{"formula": "rhombohedral Ga4AlP2Bi3", "sg": "R3m, rhombohedral", "xc": "TASK", "density of states within about 0.2 eV of the Fermi level [states/eV per atom]": 0.038}